- VFe₆Rh in P4/mmm: DFT-r2SCAN interband ε_2 at 0.5 eV 49, interband ε_2 at 0.75 eV 44, interband ε_2 at 1 eV 31, interband ε_2 at 1.25 eV 30, interband ε_2 at 1.5 eV 30, interband ε_2 at 2 eV 28
- dysprosium aluminium borate in R32: DFT-r2SCAN (remark: 4f levels left out) hull distance 0.0 meV per atom, ρ 4.43 g/cc
- amorphous 94.2SiO₂-5.8La₂O₃ (mol%): r²SCAN+rVV10 (remark: a learned potential made the glass; this method failed its lab check; its conductivities tend to be low) Allen-Feldman thermal conductivity at 600 K 1.04 W m⁻¹ K⁻¹
- CrCo₇As₂₄ in R3̄: DFT-HSE06 calculated band gap 0.15 eV
- (101) ScIn(AsO₄)₂ surface in I4̄m2, top layer In, then 2 O, from the bulk band edges: DFT-r2SCAN E_vac − E_VBM 7.25 eV
- MgPd₅Al₄ in P4/mmm: PET-MAD-S 1.6 (machine-learned potential) (remark: without LO-TO splitting) highest optical phonon frequency at Γ 322 cm-1
- lithium orthothioborate in Pnma, S interstitial: r²SCAN with HSE06 band edges N_unpaired (q = +2) 0.00, N_unpaired (q = +1) 1, N_unpaired (q = 0) 0.00, N_unpaired (q = -2) 0.00
- indium antimonate in P2₁/c, Sb interstitial: DD-RSH-CAM (remark: further charges may be stable) transition level ε(+1/0) measured from the VBM 4.00 eV, transition level ε(+1/0) measured down from the CBM 0.02 eV
- Ca₄InGe in C2/c: DFT-r2SCAN CIELAB lightness L* 79, CIE 1976 a* coordinate 1, CIELAB yellow-blue coordinate b* 10, C*_ab 10
- (112) V₃Ni₁₀Al surface in C2/m: DFT-r2SCAN work function 4.89 eV
- monoclinic ZrO2 in P21/c, Cl on O's site next to Ta on Zr's site: DFT-HSE06 (remark: the host may rearrange around Cl_O(+3)) binding energy E_b (isolated defects minus complex) for Fermi level at the host's own trapped hole's level -0.54 eV
- V₃ZrS₃Se₅ in Cm: r²SCAN+D3(BJ) average volume per atom 20.5 Å^3/atom
- YMoB4 in Pbam, holes: HSE06+SOC thermoelectric power at 300 K and a carrier density of 1e+18 cm⁻³ 576 μV/K, thermoelectric power at 300 K and a carrier density of 1e+19 cm⁻³ 379 μV/K, thermoelectric power at 300 K and a carrier density of 1e+20 cm⁻³ 187 μV/K, thermoelectric power at 300 K and a carrier density of 1e+21 cm⁻³ 29 μV/K
- Li3AlMo2O6(AsO4)2 in P-1: r²SCAN shifted to the HSE06 gap direct-transition absorption onset at α = 1 × 10⁴ cm⁻¹ 4.62 eV, calculated offset of the absorption onset above the band gap 0.12 eV, direct-transition absorption onset at α = 10 × 10⁴ cm⁻¹ 4.77 eV, coefficient of direct absorption for 589 nm light 0.00 per μm, photovoltaic efficiency limit of a 0.5 μm film from direct optical transitions 0.0 %
- Y₅Ga₂As in I4/mcm: DFT-r2SCAN magnitude of C_Q(As) 39.9 MHz, highest zero-field quadrupole resonance frequency of the As nuclei 19.9 MHz
- Sn₂GeS₂Se₄ in C2/m, 2D sheet, number of layers: 1: rVV10 cleavage energy 0.39 J m⁻²